BEEF-vdW predicts that Ni5Co2Fe2 [C2/m] has a magnetic moment per formula unit of 11.57 μB.
r2SCANh predicts that Ti2Pd3Mg2O12 [P-1] has a net magnetic moment of 0.00 μB/formula unit.